Compound & Space group & Case & measured & Method & Remark & Result \\
\hline
Mg₂PtGe & P2₁/m & - & - & DFT (r2SCAN) & - & Fermi-level density of states 0.38 per eV per atom \\
TiMoS2Se2 & Pm & neutral Ti-on-Mo antisite (next to 5 S and 1 Se), 24-atom cell, from the pure elements & - & rVV10 & - & E_f -0.73 eV \\
Ru2NiPtO8 & Immm & - & - & PET-OMat-S (machine-learned potential) & without LO-TO splitting & maximum zone-center phonon frequency (no LO-TO splitting) 700 cm-1 \\
Mg₂TaN₃ & Cmc2₁ & hole transport & - & HSE06+SOC & - & S (900 K, doping 1e+18 cm⁻³) 817 μV/K; S (900 K, doping 1e+19 cm⁻³) 619 μV/K; S (900 K, doping 1e+20 cm⁻³) 421 μV/K; S (900 K, doping 1e+21 cm⁻³) 227 μV/K \\
alpha-CuGaO₂ & - & antisite Cu on the Ga sublattice, in the growth regime where the defect forms most readily & - & r²SCAN with HSE06 band edges & further charges may be stable & defect formation energy at the valence band maximum (q = -1) 1.58 eV; defect formation energy at the valence band maximum (q = -2) 4.41 eV \\
Co₄Si & I4/m & - & - & DFT (r2SCAN) & - & Im ε_inter at ħω = 3 eV 10; Im ε_inter at ħω = 5 eV 6.0 \\
MnSb₂O₆Te & C2/c & - & - & r²SCAN+U & - & distance to the convex hull 194 meV per atom; calculated density 5.80 g/cm3; ΔEf with SOC -1.405 eV/atom \\
NaZnUN₃ & P2₁/m & - & - & DFT (r2SCAN) & - & formation energy from the elements -0.83 eV/atom \\
ScInO3 & Pnma & holes & - & r²SCAN+SOC & - & S (600 K, doping 1e+18 cm⁻³) 695 μV/K; S (600 K, doping 1e+19 cm⁻³) 497 μV/K; S (600 K, doping 1e+20 cm⁻³) 303 μV/K; S (600 K, doping 1e+21 cm⁻³) 139 μV/K \\
Ba₂Al₃FeO₈ & P3 & - & - & revTPSS & - & theoretical E_gap 2.08 eV \\
C15H16INO3 & P21 & - & - & r²SCAN+rVV10 & - & occupation n_2p per N atom 3.4; mean energy of the filled nitrogen 2p states measured from the valence band edge -5.30 eV; occupation n_5p per I atom 5.0; mean energy of the filled iodine 5p states measured from the valence band edge -0.78 eV \\
Mg₂PdBi₂ & Ibam & - & - & DFT (r2SCAN) & - & PDOS(EF) of palladium 4d orbitals per eV per atom of Pd 0.29; PDOS(EF) of bismuth 6s orbitals per eV per atom of Bi 0.013; PDOS(EF) of bismuth 6p orbitals per eV per atom of Bi 0.73 \\
Mg₂ScCu & P4mm & - & - & WC & - & average DOS within approximately ±0.2 eV of the Fermi level 0.598 states/eV per atom \\
Sc2Fe3Si & P63/mmc & - & - & DFT (r2SCAN) & - & pressure coefficient of the highest-frequency mode 5.9 cm-1/GPa; Grueneisen coefficient of the highest-lying vibrational mode 2.03; min. Grüneisen γ (modes ≥ 50 cm-1) 0.57; incompressibility 125 GPa \\
Ag₂₅Bi₃O₁₈ & P3̄ & - & - & DFT (r2SCAN) & - & distance to the convex hull 0.0 meV per atom; E_coh per atom 3.17 eV/atom; calculated density 8.21 g/cm3; ΔEf with SOC -0.319 eV/atom \\
Ba₃SrAg₄Te₆ & Cm & - & - & hybrid DFT (HSE06) & - & lowest zone-centre optic mode frequency (negative when imaginary) 31.33 cm-1 \\
Sr2BiCu3O6 & P4/mmm & - & - & DFT (r2SCAN) & - & distance to the convex hull 81 meV per atom; E_coh per atom 4.44 eV/atom; calculated density 6.55 g/cm3; ΔEf with SOC -1.517 eV/atom \\
ScZrCu & Fmmm & - & - & DFT (r2SCAN) & - & Im ε_inter at ħω = 0.5 eV 54; Im ε_inter at ħω = 0.75 eV 71; Im ε_inter at ħω = 1 eV 71; Im ε_inter at ħω = 1.25 eV 51; Im ε_inter at ħω = 1.5 eV 39; Im ε_inter at ħω = 2 eV 20 \\
LuNiGe2 & Cmcm & - & - & DFT (r2SCAN) & - & color coordinate L* 75; CIELAB a* -1; CIELAB yellow-blue coordinate b* 1; chroma C* 2 \\
Ti₈AlSb₂ & C2/m & - & - & DFT (r2SCAN) & - & V/N 18.1 Å3/atom \\
Rb₂LiDyBr₆ & Fm3̄m & - & - & r²SCAN+rVV10 & - & mean Bader atomic volume of rubidium 30.8 Å3; mean Bader atomic volume of lithium 3.7 Å3; mean Bader atomic volume of dysprosium 15.4 Å3; mean Bader atomic volume of bromine 39.7 Å3 \\
Rh₄Pt₄Sn & I4/mmm & - & - & DFT (r2SCAN) & - & Im ε_inter at ħω = 3 eV 13; Im ε_inter at ħω = 5 eV 5.7 \\
ScRh₆SiAs₃ & P6̄m2 & - & - & DFT (r2SCAN) & - & bare intraband plasma frequency ħω_p 2.95 eV; smallest eigenvalue of the unscreened plasma frequency tensor 2.74 eV; lowest plasmon energy 21.30 eV; opaque-surface solar absorptance α_sol 47 %; fraction of daylight transmitted by a 10-nm-thick film 23 %; hyperbolic bandwidth 0.00 eV \\
LiGdMo₂O₈ & P2/c & - & LiGdMo2O8 (scheelite, I41/a): refractive index = 1.95 (single crystal, approximate, both polarisations) & HSE06, on the structure from r²SCAN+U, of the electrons alone, at long wavelengths & - & Δn 0.067; refraction index 2.027 \\
VFe₃Ni₄ & I4/mmm & - & - & DFT (r2SCAN) & - & ⟨q_Bader⟩(V) 1.05 e; ⟨q_Bader⟩(Fe) 0.23 e; ⟨q_Bader⟩(Ni) -0.43 e \\
K₄Ti₄OI₁₂ & Cm & - & - & r²SCAN+U+rVV10 & - & distance to the convex hull 32 meV per atom; calculated density 4.15 g/cm3; ΔEf with SOC -1.378 eV/atom \\
KNaEuTaO5 & P4/nmm & - & - & DFT (r2SCAN) & - & distance to the convex hull 0.0 meV per atom; E_coh per atom 5.74 eV/atom; calculated density 5.95 g/cm3; ΔEf with SOC -2.830 eV/atom \\
CdPb₂SeTe₂ & I4̄m2 & - & - & DFT-PBEsol & - & lowest zone-centre optic mode frequency (negative when imaginary) -25.37 cm-1 \\
Fm-3m Au(111) on Pnma LaInO3(110) & - & - & - & r²SCAN+rVV10 & - & shortest film–substrate distance 2.20 Å; interfacial dipole 1.42 eV \\
CaIr₂ZnSi & P4/nmm & (001) facet, top layer Si, then 2 Ir & - & DFT (r2SCAN) & - & work function Φ 4.93 eV \\
ordered AlSb₀.₇₅As₀.₂₅ & P4̄3m & Al vacancy (Vac_Al) diffusion, ion charge: 3, path: the easiest & - & r²SCAN+rVV10 on a learned potential's paths & - & diffusion barrier 1.74 eV \\
CuAu-ordered GaAs₀.₅P₀.₅ & - & - & - & DFT (r2SCAN) & - & K/G 1.52; longitudinal elastic wave velocity (vl) 5.62 km/s; vt 3.33 km/s; mean sound speed 3.69 km/s; Debye temperature 395 K; minimal lattice thermal conductivity (k_min) 0.89 W/(m·K) \\